WRu$_{3}$ (P$\bar{6}$m2)
functional: PBEsol+SOC
electron-phonon interaction constant λ$_{el}$-ph: 0.74
Σλ_ν/λ for the three lowest phonon branches (ν = 1–3): 36 %
superconducting T$_{c}$: 6.6 K
superconducting Tc from anisotropic theory: 6.8 K
superconducting transition temperature from the McMillan formula: 6.9 K
T$_{c}$^AD: 7.2 K

V5RhSi2 (P-4m2)
functional: r2SCAN
electron-phonon interaction constant λ$_{el}$-ph: 0.57
Σλ_ν/λ for the three lowest phonon branches (ν = 1–3): 17 %
superconducting T$_{c}$: 4.0 K
superconducting Tc from anisotropic theory: 4.6 K
superconducting transition temperature from the McMillan formula: 4.4 K
T$_{c}$^AD: 4.5 K

ThRh$_{2}$B$_{2}$C (I4/mmm)
functional: r2SCAN
electron-phonon interaction constant λ$_{el}$-ph: 0.26
Σλ_ν/λ for the three lowest phonon branches (ν = 1–3): 31 %
superconducting T$_{c}$: 0.00 K
superconducting Tc from anisotropic theory: 0.00 K
renormalized Sommerfeld coefficient γ$_{0}$(1 + λ$_{ep}$): 3.2 mJ/(K² mol of formula units)
density of states at the Fermi level for both spins: 0.18 per eV per atom